Zr2As2TeSe (Imm2, orthorhombic), (011) slab, Te termination above As by DFT (r2SCAN) -> workfunction 5.1 eV
Ni3Cs2Se4 (Fmmm, orthorhombic), 300 K by r2SCAN+rVV10 -> median phonon group velocity (heat-carrying modes, κ_max direction) 1.4 km s⁻¹, median relaxation time τ of the heat carriers in the direction of maximum thermal conductivity 11 ps
Nb5Ge (Cmmm, orthorhombic), (010) slab, 13.5 Å thick layer by vdW-DF3-opt1 (remark: doubtful: it includes the strain energy of another functional's geometry) -> E_surf 2.8 J m-2
amorphous Hf18.9Si9Al6.5O65.6 by r2SCAN+rVV10 (remark: a learned potential made the glass) -> high-frequency dielectric constant 3.44, static dielectric constant κ 11.7
ZnAgMg3 (Cmcm, orthorhombic) by DFT (r2SCAN) -> formation enthalpy -0.1 eV atom⁻¹
SnAg2Ca2 (C2/c, monoclinic) by DFT (r2SCAN) -> 46 component of the elastic stiffness tensor in Voigt notation 5.1 GPa
BePd on 6H-SiC (000-1) by r2SCAN with HSE06 band edges (remark: this method failed its lab check) -> φBn 0.98 eV, φBp 1.93 eV
Sr2ZnNbO6 (P21/c) by DFT (r2SCAN) -> ωp 2.07 eV, √⟨v_F²⟩ 2.78 ×10⁵ m/s, product of electrical resistivity ρ and carrier mean free path λ 35.4 ×10⁻¹⁶ Ω m², lowest free-carrier plasma energy 2.04 eV, maximum plasma energy ħω_p 2.09 eV, ρλ product along the best axis 34.7 ×10⁻¹⁶ Ω m²